Calculated properties

Compound & Symmetry & Method & Principal component of the electric field gradient at the calcium site [×10²¹ V/m²] & Ca quadrupolar asymmetry parameter η_Q & Modulus of the calcium nuclear quadrupole coupling e²Qq/h [MHz] & Maximum calcium nuclear quadrupole resonance (NQR) frequency [MHz] \\
\hline
monoclinic Bi3 Ca1 O14 Ru4 & C2 & r2SCAN meta-GGA & -7.01 & 0.17 & 6.92 & 1.48 \\